Calculated properties

SevenNet-0 (machine-learned potential) run on Ti2NbCuAl4 (Pmmm) finished: cell volume (Z = 1) = 125.9 Å³
r²SCAN run on Pd3Al (I4/mcm) finished: cell volume = 232.8 Å³, number of formula units Z = 4
r2SCAN+U run on K14Co8O23 (Cm) finished: cell volume (90 atoms) = 1548 Å³
r²SCAN run on LiEuCo4P4 (P4/mmm) finished: cell volume (10 atoms) = 138.6 Å³
HSE06 run on Zn2BeO3 (Imm2) finished: cell volume (Z = 2) = 119.5 Å³, volume per atom = 9.960 Å³
GFN1-xTB (tight binding) run on InGaP2 (P3m1) finished: cell volume = 193.1 Å³, number of formula units Z = 2, volume per atom = 24.14 Å³
r2SCAN+U+rVV10 run on MnPd2Cl6 (P-31m) finished: cell volume = 198.5 Å³, number of formula units Z = 1
r²SCAN run on SrSi(PO4)2 (C2/m) finished: cell volume = 280.1 Å³, number of formula units Z = 2
PET-OMat-S (machine-learned potential) run on Ti5Te4 (I4/m) finished: cell volume (18 atoms) = 392.8 Å³, volume per atom = 21.82 Å³
SevenNet-l3i5 (machine-learned potential) run on Ca6SnSiO2 (P4/mmm) finished: cell volume = 218.9 Å³, number of formula units Z = 1, volume per atom = 21.89 Å³
PBEsol run on FeMo (Pm-3m) finished: cell volume (Z = 1) = 26.15 Å³
r²SCAN run on Y2Ti2Ga2B (C2/m) finished: cell volume (Z = 2) = 280.8 Å³
PBE+D3(BJ) run on SnSeS (P1) finished: cell volume (Z = 3) = 216.8 Å³
PBEsol run on Cr3W6Ta2 (C2/m) finished: cell volume (22 atoms) = 328.3 Å³
rev-vdW-DF2 run on portlandite (Ca(OH)2) finished: cell volume = 53.65 Å³, number of atoms in the cell = 5
MACE-MPA-0 (machine-learned potential) run on CoRuSi4 (Pmmn) finished: cell volume (Z = 2) = 167.8 Å³, volume per atom = 13.99 Å³
PBEsol run on Ba2AgAs (R-3m) finished: cell volume (hexagonal axes, 12 atoms) = 457.2 Å³
PET-MAD-S 1.6 (machine-learned potential) run on Pd12Sn3Sb (Fmm2) finished: cell volume (Z = 4) = 1032 Å³, volume per atom = 16.13 Å³
MACE-MPA-0+D3(BJ) (machine-learned potential) run on CaB6 (Pm-3m) finished: cell volume = 68.79 Å³, number of formula units Z = 1
PBEsol run on BaTi2O5 (C2) finished: cell volume (Z = 6) = 604.5 Å³, volume per atom = 12.59 Å³
rev-vdW-DF2 run on AlB3N2P2 (P3m1) finished: cell volume (8 atoms) = 108.8 Å³
LDA run on ReTe2 (Pa-3) finished: cell volume (Z = 4) = 271.3 Å³, volume per atom = 22.61 Å³
SOGGA run on ordered Mg0.5Cd0.5CuO2 (Cmmm) finished: cell volume = 161.6 Å³, number of atoms in the cell = 16
r²SCAN run on Ba3Cr2O8 (R-3m) finished: cell volume (hexagonal axes) = 611.5 Å³, number of atoms in the cell = 39
BLYP run on Ti2CS (P63/mmc) finished: cell volume (Z = 2) = 104.6 Å³
MACE-MPA-0 (machine-learned potential) run on B6P4SbAs (C222) finished: cell volume (24 atoms) = 313.7 Å³, volume per atom = 13.07 Å³
PBEsol run on Fe3GaN (Pm-3m) finished: cell volume (5 atoms) = 49.93 Å³
PET-MAD-S 1.6 (machine-learned potential) run on zinc-blende InN finished: cell volume (Z = 4) = 124.8 Å³
r²SCAN run on In2Al2As3P (P1) finished: cell volume = 397.2 Å³, number of formula units Z = 2
r²SCAN run on BiSnSbO6 (P6322) finished: cell volume = 249.7 Å³, number of formula units Z = 2, volume per atom = 13.87 Å³
AM05 run on ordered Cd0.6Zn0.4Se0.4Te0.6 (R3m) finished: cell volume (hexagonal axes, 30 atoms) = 898.8 Å³
r²SCAN run on SnSi5 (I-4m2) finished: cell volume = 267.0 Å³, number of formula units Z = 2, volume per atom = 22.25 Å³